DFT results

| Compound | Symmetry | Case | Method | Calculated band gap [eV] |
|---|---|---|---|---|
| AlSeCl | Pmmn | - | DD-r²SCANH | 2.79 |
| Li5YO4 | C2/m | - | DFT (PBEsol) | 1.76 |
| Zn8AlGa | C2/m | (001) plane strained biaxially by -1.5% | DFT (LDA) | 0.00 |
| Co5B2 | C2/c | - | DFT (PBEsol) | 0.00 |
| Sc8Ga2Si | C2/m | - | DFT (r2SCAN) | 0.00 |
| sodium zinc diphosphate | P42/mnm | - | hybrid DFT (HSE06) | 6.11 |
| Rb4Te3Se | Pm | (001) plane strained biaxially by -3% | DFT (LDA) | 0.54 |
| Ag2CdSiTe4 | I-42m | - | HSE06+D3 | 1.25 |
| orthorhombic beryllium silicon nitride | - | - | rVV10 | 5.29 |
| Ba4Os6O18Cl | I23 | - | DFT (r2SCAN) | 0.00 |
| SrZrO3 | Imma | - | hybrid DFT (HSE06) | 5.13 |
| Ba4BiAsO8 | Cmmm | -1.5% uniaxial strain along [100] | r²SCAN+D3(BJ)+SOC | 1.87 |